Simulation summary

[GGA-PBE] Ta5C3S4 (space group P3m1): formation energy per atom = -0.85 eV/atom
[r²SCAN] V2CrOs2Si (space group P-3m1): formation energy per atom = -0.42 eV/atom
[HSE06] NaHf2N3 (space group I4/mmm): formation energy per atom = -1.43 eV/atom
[GGA-PBE] Ce2Ni5Zn2 (space group R-3m): formation energy per atom = -0.36 eV/atom
[r2SCAN+rVV10] MgSe2 (space group Pnnm): formation energy per atom = -0.96 eV/atom
[r²SCAN] Li2ZnSn5 (space group I-42d): formation energy per atom = -0.12 eV/atom
[GGA-PBE] Ta2SnSiC4 (space group P3m1), 1:1 superlattice (remark: doubtful: it includes the strain energy of another functional's geometry): formation energy per atom = 0.34 eV/atom
[r²SCAN] Na3SnF5 (space group P2/m): formation energy per atom = -2.60 eV/atom
[r2SCAN+rVV10] Rb4BaSrAg2 (space group R3m): formation energy per atom = -0.08 eV/atom
[r²SCAN] trigonal kalsilite (KAlSiO4): formation energy per atom = -3.02 eV/atom; vs observed: KAlSiO4 (kalsilite, P63): formation enthalpy = -2111.8 kJ/mol (298 K)
[r2SCAN+rVV10] Si5H4 (space group Imma): formation energy per atom = 0.04 eV/atom
[r²SCAN] CdF2 (space group P42/mnm): formation energy per atom = -2.45 eV/atom; vs observed: CdF2 (Fm-3m): formation enthalpy = -700.4 kJ/mol (298 K, fluorine bomb calorimetry)
[r²SCAN] Na2MgZnN2 (space group P-4m2): formation energy per atom = -0.26 eV/atom
[r²SCAN] Ra3CuBeO5 (space group P21/m): formation energy per atom = -2.30 eV/atom
[r²SCAN] Eu2ScP2Cl (space group P-3m1): formation energy per atom = -1.82 eV/atom
[r2SCAN+U] Li2Mn(O2)(PO4) (space group P42/m): formation energy per atom = -2.04 eV/atom